DFT results

Compound; Symmetry; Theory; m* of holes parallel to the (001) plane [mₑ]; Hole effective mass along [001] [mₑ]
KLuPo2; R-3m; r²SCAN+rVV10; 0.30; 2.0